Computed values

## Ba₄YbRu₃O₁₂ in Cm, monoclinic
r2SCAN results
nearest-neighbour Ru–O distance: 1.91 Å
nearest-neighbour Yb–O distance: 2.17 Å
nearest-neighbour Ba–O distance: 2.79 Å

## KV2(PO4)3 in Cc
r²SCAN+U results
nearest-neighbour P–O distance: 1.52 Å
nearest-neighbour V–O distance: 1.84 Å
nearest-neighbour K–O distance: 2.71 Å

## ScNi₄Sb in F4̄3m, cubic
r2SCAN results
first-neighbor distance r(Ni–Ni): 2.41 Å
nearest-neighbour Ni–Sb distance: 2.84 Å
nearest-neighbour Sc–Ni distance: 2.84 Å

## C24H24MnN2O8 in P-1
r²SCAN+rVV10 results
nearest-neighbour H–O distance: 0.98 Å
nearest-neighbour H–C distance: 1.08 Å
nearest-neighbour C–O distance: 1.26 Å
nearest-neighbour N–C distance: 1.34 Å
first-neighbor distance r(C–C): 1.38 Å
nearest-neighbour Mn–O distance: 2.17 Å

## Ag₂ZnBr₄ in I4̄2m, tetragonal
r²SCAN+rVV10 results
nearest-neighbour Zn–Br distance: 2.42 Å
nearest-neighbour Ag–Br distance: 2.68 Å

## Mg₆AuIn₂ in P6̄2m, hexagonal
r2SCAN results
nearest-neighbour Mg–Au distance: 2.73 Å
nearest-neighbour Mg–In distance: 3.01 Å

## Ag2HfBr6 in R-3
r²SCAN+rVV10 results
nearest-neighbour Hf–Br distance: 2.61 Å
nearest-neighbour Ag–Br distance: 2.74 Å

## CrNi₇ in Fm3̄m, cubic
r2SCAN results
nearest-neighbour Cr–Ni distance: 2.48 Å
first-neighbor distance r(Ni–Ni): 2.48 Å

## PdBr₂ in C2/c, monoclinic
r²SCAN+rVV10 results
nearest-neighbour Pd–Br distance: 2.45 Å

## Nb₂RuB₂ in P4/mnc, tetragonal
r2SCAN results
first-neighbor distance r(B–B): 1.87 Å
nearest-neighbour Ru–B distance: 2.39 Å
nearest-neighbour Nb–B distance: 2.41 Å

## Sc₅Co₂AgIn₂ in P4/mbm, tetragonal
r2SCAN results
nearest-neighbour Sc–Co distance: 2.47 Å
nearest-neighbour Sc–Ag distance: 2.93 Å
nearest-neighbour Co–In distance: 3.00 Å

## Sr₂Mn₂O₅ in P4/mmm, tetragonal
r²SCAN+U results
nearest-neighbour Mn–O distance: 1.82 Å
nearest-neighbour Sr–O distance: 2.70 Å